crystal & symmetry & method & cell volume V (Z = 2) [Å³] \\
\hline
Nb$_3$W$_2$ & I4/mmm, no. 139 & BLYP & 179.7 \\